Simulation summary

Crystal	Space group	Theory	Result
scandium niobium oxide (Sc11Nb3O24)	P1	DFT (r2SCAN)	effective electron mass in the a direction 5.7 m₀; conduction-band effective mass 4° off the ac-plane normal 22 m₀
Bi14PdBr16	P-1	r2SCAN+rVV10	effective mass of electrons at an angle of 3° to the crystallographic c axis 0.99 m₀; conduction-band effective mass 10° off the ac-plane normal 6.3 m₀; effective mass of conduction electrons along a direction inclined 3° to the reciprocal lattice vector a* 13 m₀
C26H24Cl6N2O2Pt	P-1	r2SCAN+rVV10	electron effective mass along b 1.3 m₀; m_e* (11° from [100]) 28 m₀
C22H38F6MnN8O4P	P-1	r2SCAN+rVV10	effective mass of electrons at an angle of 21° to [110] 19 m₀
rubidium zinc cobalt fluoride (Rb2ZnCo3F12)	P-1	r2SCAN+U	effective mass of electrons at an angle of 5° to the crystallographic c axis 21 m₀; m_e* at 16° from b 38 m₀
Be2GeSiAs4	I-4	DFT (r2SCAN)	in-plane (ab) electron effective mass 0.31 m₀; c-axis electron effective mass 0.44 m₀
Cs3Ac3PaS8	R-3m	r2SCAN+rVV10	in-plane (ab) electron effective mass 0.85 m₀; c-axis electron effective mass 0.93 m₀
potassium copper hafnium fluoride (KCuHfF7)	Cmcm	DFT (r2SCAN)	c-axis electron effective mass 3.5 m₀
CsK2BO3	Pmmn	DFT (r2SCAN)	electron effective mass along b 0.40 m₀; c-axis electron effective mass 0.51 m₀; effective electron mass in the a direction 0.54 m₀
C26H32F2S2	P-1	r2SCAN+rVV10	m_e* (4° from [100]) 1.6 m₀; conduction-band effective mass 10° off the ac-plane normal 6.6 m₀
thallium barium scandium fluoride (TlBaScF6)	P312	DFT (r2SCAN)	in-plane (ab) electron effective mass 2.3 m₀; c-axis electron effective mass 0.55 m₀
barium aluminum molybdenum oxide (Ba2AlMoO6)	I4/mmm	r2SCAN+U	in-plane (ab) electron effective mass 1.7 m₀; c-axis electron effective mass 0.93 m₀
ThOTe	P4/nmm	DFT (r2SCAN)	in-plane (ab) electron effective mass 0.34 m₀; c-axis electron effective mass 9.2 m₀
nickel cobalt gallium oxide (NiCoGaO4)	P4122	r2SCAN+U	in-plane (ab) electron effective mass 0.91 m₀; c-axis electron effective mass 6.0 m₀
K3BiP2S8	P212121	r2SCAN+rVV10	effective electron mass in the a direction 0.94 m₀; c-axis electron effective mass 2.0 m₀; electron effective mass along b 3.2 m₀
C12H10CoN2O6	C2/c	r2SCAN+rVV10	effective mass of electrons at an angle of 2° to [101] 3.3 m₀; electron effective mass along b 7.8 m₀
C11H8O3	P-1	r2SCAN+rVV10	effective mass of electrons at an angle of 10° to [011] 2.5 m₀; conduction-band effective mass 26° off the ac-plane normal 3.4 m₀; m_e* (4° from [100]) 13 m₀
Cr3TeBr7	P3m1	r2SCAN+U+rVV10	in-plane (ab) electron effective mass 1.2 m₀; c-axis electron effective mass 49 m₀
nickel niobium oxide (NiNbO4)	I41md	r2SCAN+U	in-plane (ab) electron effective mass 8.2 m₀; c-axis electron effective mass 3.8 m₀
EuDyCuS3	Pnma	DFT (r2SCAN)	electron effective mass along b 0.46 m₀; effective electron mass in the a direction 1.4 m₀; c-axis electron effective mass 1.4 m₀
TiTeSe4	P2/m	r2SCAN+rVV10	electron effective mass along b 0.41 m₀; effective mass of electrons at an angle of 3° to the crystallographic c axis 0.82 m₀; effective mass of conduction electrons along a direction inclined 3° to the reciprocal lattice vector a* 13 m₀
lithium chromium vanadium oxide (Li2CrVO4)	C2/m	r2SCAN+U	effective mass of electrons at an angle of 15° to the crystallographic c axis 2.0 m₀; electron effective mass along b 4.2 m₀; effective mass of conduction electrons along a direction inclined 15° to the reciprocal lattice vector a* 8.3 m₀
alpha-NaFeO2-type KErSe2	-	r2SCAN+rVV10	in-plane (ab) electron effective mass 0.44 m₀; c-axis electron effective mass 0.71 m₀
NaAu(IO3)4	P1	DFT (r2SCAN)	effective mass of electrons at an angle of 6° to the crystallographic c axis 2.1 m₀; effective mass of electrons at an angle of 15° to [110] 9.8 m₀; effective mass of electrons at an angle of 15° to [1−10] 32 m₀
lithium cerium bismuth sulfide (LiCeBiS4)	Imma	r2SCAN+rVV10	electron effective mass along b 16 m₀
potassium lead rhodium oxide (KPbRhO4)	Imma	DFT (r2SCAN)	electron effective mass along b 0.45 m₀; c-axis electron effective mass 0.75 m₀; effective electron mass in the a direction 0.91 m₀
lead aluminum fluoride (PbAlF5)	I4/m	DFT (r2SCAN)	in-plane (ab) electron effective mass 0.88 m₀; c-axis electron effective mass 1.0 m₀
sodium molybdenum hydride (Na3MoH8)	I-42m	DFT (r2SCAN)	in-plane (ab) electron effective mass 10 m₀; c-axis electron effective mass 6.6 m₀
LiN2HO6	C2/c	DFT (r2SCAN)	effective mass of conduction electrons along a direction inclined 8° to the reciprocal lattice vector a* 4.7 m₀; electron effective mass along b 6.6 m₀; effective mass of electrons at an angle of 8° to the crystallographic c axis 10 m₀
GaPO4·H2O	C2/c	DFT (r2SCAN)	effective mass of electrons at an angle of 11° to [10−1] 0.46 m₀; electron effective mass along b 0.51 m₀; effective mass of electrons at an angle of 5° to [101] 0.54 m₀
potassium thallium cadmium bromide (KTlCdBr6)	P312	r2SCAN+rVV10	in-plane (ab) electron effective mass 0.73 m₀; c-axis electron effective mass 0.64 m₀
FrIrTeO6	Imma	DFT (r2SCAN)	effective electron mass in the a direction 0.51 m₀; c-axis electron effective mass 1.8 m₀; electron effective mass along b 2.7 m₀